First-principles data

ZrSiP₂N₆ (C2/c, monoclinic) / r²SCAN / magnetization M 0.00 μ_B/atom
GePoO₄ (I4₁/amd, tetragonal) / r2SCAN+D4 / magnetization M 0.00 μ_B/atom
MnFeO₃ (Cc, monoclinic) / HSE / magnetization M 0.00 μ_B/atom
K2Ta2NiAs4 (C222) / r2SCAN+rVV10 / magnetization M 0.00 μ_B/atom
La₂CBr (R3̄m, rhombohedral) / r²SCAN / magnetization M 0.00 μ_B/atom
K₂Cu₂PTe (Pmmn, orthorhombic) / r2SCAN+rVV10 / magnetization M 0.00 μ_B/atom
CaLa₂B₁₀O₁₉ (C2, monoclinic) / r²SCAN / magnetization M 0.00 μ_B/atom
Li₂CuN (P3̄m1, trigonal) / r2SCAN+rVV10 / magnetization M 0.00 μ_B/atom
BaCaNi₄P₄ (P4/mmm, tetragonal) / r²SCAN / magnetization M 0.00 μ_B/atom
ThFeNi₄ (Cmmm, orthorhombic) / r²SCAN / magnetization M 0.64 μ_B/atom
epsilon-FeO(OH) (Pmn2₁, orthorhombic) / r²SCAN / magnetization M 0.00 μ_B/atom
Ag₂Co₂SnS₅ (C2, monoclinic) / r²SCAN / magnetization M 0.00 μ_B/atom
CsAuHg (P-6m2) / optB86b-vdW / magnetization M 0.00 μ_B/atom
rhombohedral LaGaO₃ / r²SCAN / magnetization M 0.00 μ_B/atom
LuPtZn (Pnma, orthorhombic) / GGA-PBEsol / magnetization M 0.00 μ_B/atom
La₆Co₁₃Bi (I4/mcm, tetragonal) / r²SCAN / magnetization M 1.01 μ_B/atom
Ca₂NiCoN₂ (P4₂/mnm, tetragonal) / r²SCAN / magnetization M 0.17 μ_B/atom
MgPH₂Br (Pmm2, orthorhombic) / r²SCAN / magnetization M 0.00 μ_B/atom
Na₂PdP (R3m, rhombohedral) / GGA-PBEsol / magnetization M 0.00 μ_B/atom
La₄B₃N₆ (C2/m, monoclinic) / r2SCANh / magnetization M 0.00 μ_B/atom
Zn₂Si₂BN₅ (P2₁, monoclinic) / r²SCAN / magnetization M 0.00 μ_B/atom
Ca₃Sn₅ (P6̄2m, hexagonal) / r²SCAN / magnetization M 0.00 μ_B/atom
MgVHO₂ (P4/mmm, tetragonal) / r²SCAN / magnetization M 0.00 μ_B/atom
ThZnGe (P63/mmc) / r²SCAN / magnetization M 0.00 μ_B/atom
CsI(IO₃) (P1̄, triclinic) / r2SCAN+rVV10 / magnetization M 0.00 μ_B/atom
Rb₂PdC₂ (P3̄m1, trigonal) / r2SCAN+rVV10 / magnetization M 0.00 μ_B/atom
Ra₇Sr₃(O₂)₁₀ (Pmmm, orthorhombic) / HSE / magnetization M 0.00 μ_B/atom
TlMgF₃ fluoroperovskite / r²SCAN / magnetization M 0.00 μ_B/atom
SrHfTeO₆ (P312, trigonal) / HSE / magnetization M 0.00 μ_B/atom
ordered Cs₀.₆Li₀.₄F (Amm2, orthorhombic) / r2SCAN0 / magnetization M 0.00 μ_B/atom
Rb₂MgCrF₆ (P4/mbm, tetragonal) / r2SCAN+U (remark: the magnetic order is undecided) / magnetization M 0.40 μ_B/atom
SiO₂ (P4̄m2, tetragonal) / GGA-PBE / magnetization M 0.00 μ_B/atom